First-principles data

Hf3SiO8 (I-42m) by PBEsol => conventional cell volume (24 atoms) 248.8 Å³
GdFeO3 (gadolinium orthoferrite) (No. 62) by LAK => conventional cell volume 236.2 Å³, number of formula units Z 4